TiS2 [I4/m] | DFT-HSE06 | calculated widest band gap in the vicinity of the Fermi level: 1.003 eV | calculated ε(lowest unoccupied) − ε(highest occupied): 1.003 eV [lab value: TiS2 (P-3m1): band gap 0.2 eV (approximate, degenerate semiconductor)]